MS2 run on wurtzite GaP (P63mc) finished: unit cell volume (Z = 2) = 82.88 Å³
r2SCAN meta-GGA run on rhombohedral InAsF₆ (R3̄) finished: cell volume V (hexagonal axes, 24 atoms) = 363.4 Å³
r2SCAN meta-GGA run on orthorhombic AuSi (Pnma) finished: volume of the conventional unit cell (Z = 4) = 150.7 Å³
rVV10 run on tetragonal K₂Ce(PO₄)₂ (I4₁/amd) finished: unit-cell volume = 853.3 Å³, number of atoms in the cell = 52
r2SCAN+rVV10 run on 1T-CrTe₂ (P3̄m1) finished: cell volume V (Z = 1) = 77.97 Å³, volume per atom = 25.99 Å³
r2SCAN meta-GGA run on trigonal SnSeS (P3m1) finished: volume of the unit cell (Z = 1) = 78.24 Å³
revPBE run on α-InCl (P2₁3) (remark: it relaxed far from the starting structure) finished: conventional cell volume = 2550 Å³, number of atoms in the cell = 64
PBE+U run on orthorhombic NaSrNiO₃ (Cmce) finished: conventional cell volume (Z = 8) = 720.5 Å³
r2SCAN meta-GGA run on orthorhombic Ta₄InB₄ (Cmcm) finished: volume of the conventional unit cell = 459.7 Å³, number of formula units Z = 4
r2SCAN+rVV10 run on monoclinic KNa₃U₂Se₆ (C2/m) finished: unit cell volume = 650.6 Å³, number of formula units Z = 2
MACE-MPA-0 (machine-learned potential) run on monoclinic Sr₂Ir₂ZnCd₃ (Pm) finished: volume of the conventional unit cell (8 atoms) = 201.7 Å³, volume per atom = 25.22 Å³
r2SCAN meta-GGA run on trigonal YAgTe₂ (P3̄m1) finished: volume of the conventional unit cell = 115.6 Å³, number of formula units Z = 1
r2SCAN meta-GGA run on monoclinic In₃AlH₂Te₄ (P2/m) finished: unit cell volume = 599.0 Å³, number of atoms in the cell = 20, volume per atom = 29.95 Å³
DFT (PBEsol) run on tetragonal Zr₄NiCu (P4/mcc) finished: unit cell volume = 216.2 Å³, number of atoms in the cell = 12
r2SCAN meta-GGA run on LiLa4AuO8 (Cmmm) finished: unit cell volume = 413.3 Å³, number of formula units Z = 2
rev-vdW-DF2 run on yellow TlI finished: unit-cell volume = 311.6 Å³, number of atoms in the cell = 8, volume per atom = 38.95 Å³
r2SCAN meta-GGA run on Sb2Al2PAs3 (R3m) finished: cell volume (hexagonal axes) = 661.9 Å³, number of atoms in the cell = 24
r2SCAN+rVV10 run on monoclinic CdAlGeAs₃ (Pc) finished: cell volume = 1740 Å³, number of formula units Z = 12
r2SCAN meta-GGA run on Y2IrAg (Fm-3m) finished: unit-cell volume = 344.0 Å³, number of atoms in the cell = 16
DFT (PBE) run on cubic InF₃ (Pm3̄m) finished: cell volume V (Z = 1) = 73.04 Å³, volume per atom = 18.26 Å³
r2SCAN meta-GGA run on monoclinic Fe₄NiPt₃ (C2/m) finished: cell volume V (Z = 2) = 212.6 Å³, volume per atom = 13.29 Å³
HISS run on tetragonal NaBaAgPbSe₄ (I4̄) finished: unit cell volume (Z = 2) = 475.0 Å³
r2SCAN meta-GGA run on rhombohedral GaTi (R3̄m) finished: cell volume V (hexagonal axes) = 93.90 Å³, number of formula units Z = 3
DFT (PBEsol) run on orthorhombic InGa₄N₂As₃ (Imm2) finished: unit cell volume = 366.4 Å³, number of atoms in the cell = 20, volume per atom = 18.32 Å³